Simulation summary

Within HSE06 hybrid DFT, the O 1s core level of Bi2GeO5 (space group Cmc21) is found to have a binding energy from the valence band top of 527.20 eV.